Computed values

At the r2SCAN level, Al on Hf's site next to Sr on Hf's site in HfZrO4 [Pc] (an ordered alloy) (remark: the host may rearrange around Al_Hf–Sr_Hf(-1)) shows a binding energy (positive if they attract) (Al_Hf(-1) + Sr_Hf(0) → Al_Hf–Sr_Hf(-1)) of 1.47 eV.

According to HSE06, hcp Ru [P63/mmc, hexagonal] (uniaxial ε_[0001] = +3%, ε_⊥ = 0) has a lowest optical phonon at the zone centre (negative if imaginary) of 190.2 cm⁻¹.

According to r2SCAN, SnAg3 [I4/mmm, tetragonal] has a root mean square Fermi speed of 1.06 ×10⁶ m/s, a coupling weighted logarithmic mean phonon energy of 8.1 meV, a coupling weighted root mean square phonon energy of 9.9 meV, a lambda times mean square phonon energy of 43 meV², a phonon energy below which half of lambda lies of 8.7 meV and a highest phonon energy of 18 meV.

According to r2SCAN, LaMnSi [P4/nmm] has a field gradient Vzz (La) of 5.12 ×10²¹ V/m², a field gradient's asymmetry (La) of 0.00, a quadrupole coupling size (La) of 25.5 MHz, a highest NQR line (La) of 5.46 MHz, a field gradient Vzz (Mn) of 0.03 ×10²¹ V/m² and a field gradient Vzz (Si) of 1.21 ×10²¹ V/m².

At the r2SCAN level, Sc2RuNi [P4/mmm] shows a lowest optical phonon at the zone centre (negative if imaginary) of 141.9 cm⁻¹.

At the WC level, BaMgAg [P4/nmm] shows a volume of 29.5 Å³/atom.

At the r2SCAN level, AgPd2B [R-3m, rhombohedral] shows a volume of 14.1 Å³/atom.

According to r2SCAN, GaMnCrNb [F-43m, cubic] has a reflectance (450 nm) of 58 %, a reflectance (550 nm) of 56 %, a reflectance (633 nm) of 53 % and a reflectance (650 nm) of 53 %.

According to r2SCAN, Pt8Y [I4/mmm, tetragonal] has a resistivity times mean free path along worst axis of 7.97 ×10⁻¹⁶ Ω m².

At the r2SCAN with HSE06 band edges level, an arsenic vacancy in RuAsTe [P21/c, monoclinic] (remark: further charges may be stable) shows a zero phonon line (electron capture at charge 0) of 0.89 eV, a relaxation energy (electron capture at charge 0) of 0.17 eV, a mean phonon energy (electron capture at charge 0) of 24 meV, a lower bound on the Huang Rhys factor (electron capture at charge 0) of 7.3, a classical barrier to nonradiative capture (electron capture at charge 0) of 0.74 eV and an emission peak if radiative (electron capture at charge 0) of 0.72 eV.

At the r2SCAN+SOC level, Ga3AlP2As2 [R3m] shows a volume of 21.5 Å³/atom.

According to LDA, AlAgMgTe3 [Cm, monoclinic] has a hole mass (harmonic mean over directions) of 0.631 m_e.

At the r2SCAN level, Fe2Pd9Ag [P4/mmm] shows a field gradient Vzz (Fe) of -0.42 ×10²¹ V/m², a field gradient's asymmetry (Fe) of 0.00, a field gradient Vzz (Ag) of 1.43 ×10²¹ V/m² and a field gradient's asymmetry (Ag) of 0.00.

According to HSE06+D3, K3Ca(HPO4)(PO4) [Cm] has a formation energy of -2.54 eV/atom.

According to PBEsol, ordered Ge0.2Si0.8 [I-4m2, tetragonal] (under 0.5 GPa) has a volume of 20.4 Å³/atom.

According to r2SCAN+D3(BJ), Lu3Sb3TeO12 [P1, triclinic] has a volume of 13.4 Å³/atom.

According to r2SCAN, AlBiO3 [Pcca, orthorhombic] (remark: with spin-orbit coupling) has an energy above competing phases of 51 meV/atom.

At the r2SCAN level, Ba8RhPd3 [C222] shows an electrons outside the atoms per formula unit of 0.25.

According to HSE06, ZnIn2SnP4 [I-42m] has a theoretical least direct gap of 1.46 eV.

According to r2SCAN, MoErC2 [Pnma, orthorhombic] has an interband ε2 (0.5 eV) of 52, an interband ε2 (0.75 eV) of 33, an interband ε2 (1 eV) of 19, an interband ε2 (1.25 eV) of 14, an interband ε2 (1.5 eV) of 18 and an interband ε2 (2 eV) of 20.

At the r2SCAN level, CuY4Se3 [Cmmm, orthorhombic] shows a field gradient Vzz (Cu) of 4.15 ×10²¹ V/m², a field gradient's asymmetry (Cu) of 0.68, a quadrupole coupling size (Cu) of 22.1 MHz and a highest NQR line (Cu) of 11.9 MHz.

At the SOGGA level, Al2Ag3La [Cmmm, orthorhombic] shows a formation energy of -0.36 eV/atom.

According to r2SCAN, Al2CuNi3Hf2 [P3m1, trigonal] (remark: metallic, and in good metals electrons carry most of the heat) has a bulk over shear modulus of 1.87, a longitudinal sound speed of 5.45 km/s, a transverse sound speed of 3.04 km/s, a mean sound speed of 3.39 km/s, a Debye temperature of 415 K and a minimum lattice thermal conductivity of 1.1 W/(m K).

At the r2SCAN level, Mg8Ce5Ge8 [C2/m, monoclinic] shows a magnetisation of 0.13 T and a spin polarisation at Fermi level of 77 %.

At the PBEsol+DMFT level, alpha-V2O5 [Pmmn, orthorhombic] (biaxially strained by -3% in the (100) plane) shows a largest lasting moment of a d shell in the paramagnet of 0.000 μB and a largest instantaneous moment of a d shell of 1.460 μB.

According to anisotropic Eliashberg theory in r2SCAN, LuPdAl [P-62m] has a superconducting temperature by anisotropic Eliashberg theory in r2SCAN of 0.5 K.

According to r2SCAN, TaCuSi [Pnma] has a quadrupole coupling size (Cu) of 5.30 MHz, a highest NQR line (Cu) of 2.84 MHz, a field gradient Vzz (Si) of 2.74 ×10²¹ V/m² and a field gradient's asymmetry (Si) of 0.12.

According to PBEsol, Re3Ta [P4/nmm, tetragonal] has a lowest optical phonon at the zone centre (negative if imaginary) of 75.13 cm⁻¹.

At the r2SCAN+U level, MgFeC2O6 [P-1, triclinic] shows an electron mass (at 12° from [110]) of 5.7 m_e, an electron mass (at 21° from [011]) of 6.5 m_e and an electron mass (at 28° from [1−10]) of 13 m_e.

At the HSE06+BSE level, the (100) surface plane of PbB2Se4 [I422, tetragonal] (3.7 Å thin film) shows a binding energy of the lowest direct exciton of 0.780 eV and an energy of the lowest bright exciton of 0.929 eV.

At the r2SCAN and r2SCAN+rVV10 level, ordered AuInSe1.5S0.5 [C2, monoclinic] (remark: signs depend on the cell's orientation) shows a Pockels coefficient (r61) of -5.78 pm/V, a Pockels coefficient (r41) of 4.95 pm/V, a Pockels coefficient (r12) of -3.78 pm/V, a Pockels coefficient (r63) of 2.96 pm/V, a Pockels coefficient (r52) of 2.32 pm/V and a Pockels coefficient (r43) of 1.52 pm/V.

According to HSE06, a fluorine-on-oxygen substitution complexed with a carbon-on-oxygen substitution in m-ZrO2 has a transition level above valence band (+5/-1) of 2.76 eV and a transition level below conduction band (+5/-1) of 2.44 eV.